First-principles data

Compound, Symmetry, Functional, Result
Pb5SnS5Se, "Pm, no. 6", GGA-PBEsol, volume of the conventional unit cell (Z = 1) 308.5 Å³
CuFe2Mo3O12, "P-1, no. 2", r2SCAN+U, volume of the conventional unit cell 581.4 Å³; number of formula units Z 2